{"formula": "Zr₄PtZn", "sg": "#97", "xc": "r2SCAN", "remark": "metallic, and in good metals electrons carry most of the heat", "B/G": 5.07, "longitudinal elastic wave velocity (vl) [km s⁻¹]": 4.29, "transverse elastic wave velocity vt [km s⁻¹]": 1.69, "average speed of sound [km s⁻¹]": 1.92, "Debye temperature θD [K]": 210, "κL,min [W/m·K]": 0.58}
{"formula": "NiZr₂S₄", "sg": "#8", "case": "at T = 300 K", "xc": "r2SCAN", "lattice heat conductivity [W/m·K]": 10, "isotope-pure lattice thermal conductivity (LTC) [W/m·K]": 10, "lattice contribution to the thermal conductivity with 100 nm grains [W/m·K]": 4.9, "phononic thermal diffusivity [mm²/s]": 5.2, "CV/V [MJ/(m³ K)]": 1.92, "heat-capacity-weighted relative anharmonic linewidth (% of phonon frequency)": 1.3}
{"formula": "AgAlS₂", "sg": "#156", "xc": "r2SCAN", "B/G": 2.54, "longitudinal elastic wave velocity (vl) [km s⁻¹]": 5.34, "transverse elastic wave velocity vt [km s⁻¹]": 2.71, "average speed of sound [km s⁻¹]": 3.04, "Debye temperature θD [K]": 343, "κL,min [W/m·K]": 0.86}
{"formula": "Y₄CoSe₃", "sg": "#13", "xc": "r2SCAN", "bulk modulus B0 [GPa]": 69}
{"formula": "TlLa₃O₆", "sg": "#36", "xc": "r2SCAN", "average Bader volume per Tl atom [Å^3]": 19.8, "average Bader volume per La atom [Å^3]": 18.8, "average Bader volume per O atom [Å^3]": 15.1}
{"formula": "ordered Na₁.₅Li₀.₅PuSe₃", "sg": "#12", "xc": "r2SCAN+rVV10", "Vzz(Li) [×10²¹ V/m²]": 0.02, "electric field gradient asymmetry η at the lithium nucleus": 0.34, "Li quadrupolar coupling magnitude [MHz]": 0.019, "highest ν_NQR(Li) [MHz]": 0.010}
{"formula": "Ca3Mg3In2", "sg": "P-62m", "xc": "r2SCAN", "magnetic polarization J [T]": 0.019, "electron spin polarisation at εF [%]": 17}
{"formula": "CaAg₂NiF₆", "sg": "#59", "xc": "r2SCAN+U", "site-resolved magnetic moment (Ni) [μB]": 1.75}
{"formula": "Mo₂N", "sg": "#194", "xc": "r2SCAN", "wavelength of the dip in R(λ) [nm]": 490, "reflectance at the dip minimum [%]": 47}
{"formula": "Tm₆UO₁₂", "sg": "#148", "case": "N_{O}, 18f (0.03, 0.2, 0.89), growth conditions giving the lowest defect formation energy", "xc": "r2SCAN with HSE06 band edges", "remark": "further charges may be stable", "defect formation energy of the +3 charge state for EF at the valence band edge [eV]": -0.51, "defect formation energy of the +2 charge state for EF at the valence band edge [eV]": 0.39, "defect formation energy of the +1 charge state for EF at the valence band edge [eV]": 1.82, "defect formation energy of the 0 charge state for EF at the valence band edge [eV]": 3.17, "defect formation energy of the -1 charge state for EF at the valence band edge [eV]": 4.79}
{"formula": "Sr₅Sn₃", "sg": "#140", "xc": "r2SCAN", "absorption cross section per unit volume of a small sphere in water from 400 to 700 nm [μm²/μm³]": 17, "absorption cross section per unit volume of a small sphere in water from 700 to 1350 nm [μm²/μm³]": 3.2}
{"formula": "La₅RhTe₄", "sg": "#139", "xc": "r2SCAN+rVV10", "mean imaginary part of the interband dielectric function from 800 to 2500 nm": 14}
{"formula": "Y₂ZnSe₄ spinel", "case": "(111) slab, top layer a half layer of Y, then Zn, from the bulk band edges", "xc": "HSE06", "surface EA [eV]": 3.86}
{"formula": "Gd₃In₅O₁₂", "sg": "#164", "xc": "r2SCAN", "bulk modulus B0 [GPa]": 157}
{"formula": "YPdCuSn", "sg": "F-43m", "xc": "r2SCAN", "DOS(EF) [per eV per atom]": 0.32}
{"formula": "PdCu", "sg": "#166", "xc": "r2SCAN+rVV10", "N(E) within ~0.4 eV of EF [states/eV per atom]": 0.508}